{"formula": "FeCo₃Ni₃", "sg": "P6₃/m, No. 176", "case": "-2.4% isotropic strain within the (0001) plane", "xc": "PBEsol", "mean density of states in a window of roughly ±0.4 eV centred on E_F [states/eV per atom]": 0.818, "spin polarization near the Fermi level [%]": -45.66, "largest on-site spin moment [μ_B]": 2.559, "energy relative to the unstrained structure [meV/atom]": 20.72, "average in-plane normal stress (+ tensile, − compressive) [GPa]": -13.81}
{"formula": "KCl (110) [Fm3̄m]/CuInS₂ (110) [I4̄2d] interface", "xc": "r2SCAN+rVV10 with HSE06 band edges", "VBO (KCl relative to CuInS₂) [eV]": -3.15, "CBO (KCl relative to CuInS₂) [eV]": 2.25}